{"formula": "Pd₂Si", "sg": "P4/nmm", "xc": "r2SCAN", "mean Bader charge (Pd) [e]": -0.42, "mean Bader charge (Si) [e]": 0.85}
{"formula": "Ba2ErCl7", "sg": "P21/c", "xc": "r2SCAN+rVV10", "mean Bader charge (Ba) [e]": 1.63, "mean Bader charge (Er) [e]": 2.14, "mean Bader charge (Cl) [e]": -0.77}